DFT results

Ni$_{2}$O$_{8}$P$_{2}$Sr (#2) by r2SCAN+U -> Néel temperature T$_{N}$ 6.7 K, T$_{ord}$ (mean field) 18 K, Weiss constant θ -5.6 K, magnon band width 6.8 meV, maximum magnon propagation speed 1.8 km/s